{"formula": "MnZrO3", "sg": "R3c", "case": "at 300 K", "xc": "r²SCAN+U", "frequency at 50% cumulative lattice thermal conductivity [1/cm]": 68, "frequency at 90% cumulative lattice thermal conductivity [1/cm]": 191}